* K<sub>4</sub>Pr<sub>3</sub>NpS<sub>8</sub> in R-3m: r2SCAN+rVV10 effective density of states in the valence band at room temperature 1.2e+20 cm⁻³, spacing between the uppermost valence band and the next one of like spin 0.00 eV, E<sub>VBM</sub> − E<sub>VBM</sub>(opposite spin) 1.68 eV